Co1 Ge2 Ti6 [P-62m] was studied in r²SCAN, where its electron occupation of the 3d subshell per titanium atom equals 2.9, its titanium 3d band centre (filled states only, Fermi level at zero) equals -1.44 eV, its electron occupation of the 3d subshell per cobalt atom equals 7.9, its cobalt 3d band centre (filled states only, Fermi level at zero) equals -2.30 eV, its electron occupation of the 4s subshell per germanium atom equals 1.4 and its germanium 4s band centre (filled states only, Fermi level at zero) equals -9.04 eV.
Within r²SCAN, In1 Pd3 Pt4 [I4/mmm] is found to have a NN Pd–Pt separation of 2.78 Å and a NN Pd–In separation of 2.79 Å.
Within r2SCAN+rVV10, Rb2 Sn2 Sr1 Te4 [C2/m] is found to have a main component Vzz of the EFG tensor at Rb of -2.11 ×10²¹ V/m², a quadrupole asymmetry parameter for rubidium of 0.14, a magnitude of CQ(Rb) of 6.80 MHz, a highest ν_NQR(Rb) of 3.41 MHz, a main component Vzz of the EFG tensor at Sr of 1.32 ×10²¹ V/m² and a quadrupole asymmetry parameter for strontium of 0.79.
Br5 Mn1 Rb2 [I4mm] was studied in r2SCAN+U+rVV10, where its average partial charge on rubidium by Bader partitioning equals 0.87 e, its average partial charge on manganese by Bader partitioning equals 1.37 e and its average partial charge on bromine by Bader partitioning equals -0.62 e.
Within r2SCAN with HSE06's shift, amorphous Ge27Se26Te26S21 (remark: a learned potential made the glass) is found to have a real part of the refractive index at 1550 nm of 2.743.
Within r2SCAN+U shifted to the HSE06 gap, Ni1 O7 P2 [P-1] is found to have a calculated absorption onset energy minus bandgap of 0.02 eV, a photon energy at which the direct absorption coefficient reaches 10 μm⁻¹ of 1.22 eV, a direct absorption coefficient at 589 nm of 21 per μm and an ideal solar cell efficiency η (thickness L = 0.5 μm, direct absorption) of 32.7 %.
the In1 O4 W1(010) surface [Cmmm] (O termination above InWO2, from the bulk band edges) was studied in r2SCAN+U, where its surface electron affinity equals 4.14 eV.
Ga2 Mg1 Te4 [I-4] (at 300 K) was studied in r2SCAN+rVV10, where its κ_lat (a axis) equals 3.7 W/(m·K), its lattice thermal conductivity along the b axis equals 3.7 W/(m·K) and its LTC along the c-axis equals 5.0 W/(m·K).
Within r²SCAN, Ca8Rh2In [C2] is found to have a Ca-3d N(EF) per eV per Ca atom of 0.44, a Rh-4d N(EF) per eV per Rh atom of 0.21, an In-5s N(EF) per eV per In atom of 0.034 and an In-5p N(EF) per eV per In atom of 0.97.
Within r2SCAN+rVV10, K4 Pa3 Te8 U1 [R-3m] is found to have a calculated Eg (with SOC) of 0.00 eV.
Al1 Mn1 Si1 [P4/nmm] was studied in r²SCAN, where its average volume per atom equals 11.9 A^3/atom.
Within r2SCAN+rVV10, Cd5 Cs2 Se8 Sn1 [Cc] is found to have a G of 10 GPa and a Young's modulus of elasticity of 27 GPa.
rock-salt InP [Fm-3m] was studied in linear response in r2SCAN, where its electron-phonon mass enhancement parameter λ at the r2SCAN level, after any spin-orbit coupling correction equals 1.12.
Br2 Ca6 Cl1 N3 [P-3m1] was studied in r²SCAN, where its bulk modulus equals 62 GPa.
Within r2SCAN+U+rVV10, Br6 Na1 O2 W2 [Imm2] is found to have an out-of-plane distance between a layer's outermost nuclei of 3.59 Å, a strain ε of the layer when freed from the bulk of 0.0 %, a basal spacing of the crystal of 6.37 Å and a shortest interlayer contact of 3.83 Å.
Within r²SCAN, Ca2 Ga1 Si3 Zn4 [P-4m2] is found to have an absorptive part of the interband relative permittivity at 0.5 eV of 22, an absorptive part of the interband relative permittivity at 0.75 eV of 18, an absorptive part of the interband relative permittivity at 1 eV of 13, an absorptive part of the interband relative permittivity at 1.25 eV of 11, an absorptive part of the interband relative permittivity at 1.5 eV of 11 and an absorptive part of the interband relative permittivity at 2 eV of 19.
Co2NiPd [P4/nmm] was studied in PBEsol+DMFT, where its long-time d-shell moment in the paramagnet (maximum over sites) equals 1.522 Bohr magnetons, its highest instantaneous on-site magnetic moment of the d electrons equals 1.843 Bohr magnetons and its quasiparticle mass enhancement factor m*/mb equals 3.611.
Within HSE06, S on Si's site next to interstitial N in diamond cubic Si [Fd-3m] (remark: shallow levels aren't counted) is found to have a highest thermodynamically stable charge state of 1 e and a lowest stable q of 0 e.
Ca1 Cu9 In2 [R-3m] was studied in r²SCAN, where its plasma frequency ωp equals 4.88 eV, its Fermi-surface rms average of vF equals 6.75 ×10⁵ m/s, its ρ0 × λ equals 15.5 ×10⁻¹⁶ Ω m², its lowest plasma frequency ωp equals 4.46 eV, its ωp,max equals 5.62 eV and its product of resistivity and electron mean free path along the most favourable axis equals 11.9 ×10⁻¹⁶ Ω m².
A germanium substitutional on gallium (Ge_{Ga}) (site 2 of 5) in Al1 As1 Ga5 Sb5 [P3m1] (1 in 15) was studied in r²SCAN, where its ΔE_sub equals 1.10 eV.
Dy3 O3 Sb1 [C2/m] was studied in r²SCAN, where its ion-clamped dielectric constant equals 8.05, its ε0 − ε∞ equals 16.5, its optical index n equals 2.84, its optical birefringence equals 0.771, its reflectance in the transparent region below the gap equals 0.229 and its clamped-ion polarisability equals 21.6 Å³ per formula unit.
C8H2O4Cl4 [P21/c] was studied in r2SCAN+rVV10, where its NN H–O separation equals 1.01 Å, its NN C–O separation equals 1.22 Å, its NN C–C separation equals 1.39 Å and its NN C–Cl separation equals 1.71 Å.
Within r2SCAN+U, K1 Mn1 Na1 O2 [Cccm] is found to have an energy above the convex hull of 0.0 meV atom⁻¹ and a density ρ of 3.20 g/cc.
Sb2 Sr1 Te4 [Cmcm] was studied in r2SCAN+rVV10, where its electron occupation of the 5s subshell per antimony atom equals 1.9, its normalized first moment of the occupied Sb 5s projected density of states about the VBM equals -8.90 eV, its electron occupation of the 5p subshell per antimony atom equals 2.7, its electron occupation of the 5s subshell per tellurium atom equals 1.8, its normalized first moment of the occupied Te 5s projected density of states about the VBM equals -10.87 eV and its electron occupation of the 5p subshell per tellurium atom equals 4.6.
Be1 Mg1 Se2 [I-42d] (at 300 K) was studied in r²SCAN, where its median phonon mean free path for heat conduction equals 120 nm, its median group velocity vg of the heat carriers equals 2.7 km/s and its median relaxation time of heat-carrying phonons equals 41 ps.
C2/m NbSb2(20-1) on F-43m ZnS(110) was studied in r2SCAN+rVV10 (remark: this method failed a lab check: work of separation), where its work of separation per unit area equals 0.484 J/m2.
Within r2SCAN and HSE06, Cu1 O8 W2 Zn1 [P1] (remark: signs depend on the cell's orientation) is found to have a piezoelectric charge coefficient d31 of -6.7 pC/N, a piezoelectric charge coefficient d32 of 2.0 pC/N, a piezoelectric charge coefficient d33 of -4.6 pC/N, a piezoelectric charge coefficient d34 of -7.6 pC/N, a piezoelectric charge coefficient d35 of -17.7 pC/N and a piezoelectric charge coefficient d36 of -8.2 pC/N.
ZrMn2Ni9 [P4/mmm] was studied in r²SCAN, where its CIE 1976 lightness equals 82, its a* equals -1, its b* equals 1 and its CIE 1976 a,b chroma equals 2.
Within r2SCAN+rVV10, Fr3 Pa1 Se4 [Cmmm] is found to have an average partial charge on francium by Bader partitioning of 0.78 e, an average partial charge on protactinium by Bader partitioning of 2.18 e and an average partial charge on selenium by Bader partitioning of -1.13 e.
Within r2SCAN with HSE06 band edges, interstitial O in β-Li3PO4 [Pmn21] (in the growth that favours it most) is found to have a defect formation energy with EF halfway between the VBM and CBM of 3.59 eV.
the antifluorite Li2S(110) surface [Fm-3m] (12.0 Å film) was studied in HSE06@PBE, where its surface electron affinity equals 1.59 eV.
InAl5As3P3 [P3m1] (-2.25% uniaxial strain along [11-20]) was studied in HSE06, where its effective mass of electrons equals 0.33 m_0.